crystal  symmetry  system  functional  result
Ag on Ga2AsSb(110)  -  -  r2SCAN  interface energy 0.67 J/m²
rhombohedral WMoRb$_2$Cl$_{12}$  R$\bar{3}$m  +4.5% (0001) biaxial strain  PBEsol  magnetic moment 0.12 μB/atom
Al$_2$TaTi$_3$  P$\bar{3}$m1, #164  -  r2SCAN  mean Bader basin volume (Ti) 12.3 Å³; mean Bader basin volume (Ta) 22.7 Å³; mean Bader basin volume (Al) 19.5 Å³
MgSiTeO$_6$  P$\bar{3}$1c, #163  -  r2SCAN  highest phonon frequency 836 cm-1; highest longitudinal phonon frequency at gamma 836 cm-1; mean phonon frequency 469 cm-1; Debye temperature of the mean phonon frequency 900 K; widest phonon gap 25 cm-1; zero point energy 87.3 meV/atom
CrBeDy$_3$S$_7$  P6$_3$, #173  -  r2SCAN  electrons per atom (filled shells, Dy 5d) 1.8; electrons per atom (filled shells, Cr 3d) 4.8; band centre from the valence band top (filled shells, Cr 3d) -2.44 eV; electrons per atom (filled shells, S 3p) 4.7; band centre from the valence band top (filled shells, S 3p) -2.42 eV
Cr$_2$Ti$_3$Si$_3$  P6$_3$/mcm, #193  -  r2SCAN  interband ε2 (3 eV) 14; interband ε2 (5 eV) 8.5
Sc$_2$TeS$_2$(011)  Immm, #71  -  r²SCAN+rVV10  surface ionization energy 5.76 eV
ScGd$_3$O$_6$  R$\bar{3}$, #148  -  r2SCAN  density 6.93 g/cm³; energy above competing phases -2 meV/atom; cohesive energy 7.08 eV/atom
Sn$_2$InLa$_5$  I4/mcm, #140  -  r2SCAN  field gradient Vzz (In) 14.3 ×10²¹ V/m²; field gradient's asymmetry (In) 0.00; quadrupole coupling size (In) 267 MHz; highest NQR line (In) 44.4 MHz
Ba3Pd2Bi4  C2/m  -  r²SCAN+rVV10  volume 31.5 Å³/atom
NbRb$_5$S$_4$F$_2$  Amm2, #38  -  r²SCAN with spin–orbit coupling  valence spin splitting 0.00 meV; conduction spin splitting 0.00 meV
Zn$_5$Au  P$\bar{6}$2m, #189  -  MACE-MPA-0 (machine-learned potential)  volume 15.1 Å³/atom